DFT results

* Al2Cr4FeO (#164): PBEsol+DMFT electronic heat capacity coefficient γ 46.920 mJ/(mol K²)
* Co3Pt (#139), [001] axis strained by -4.5%, remaining dimensions unchanged: PBEsol+DMFT electronic heat capacity coefficient γ 47.92 mJ/(mol K²)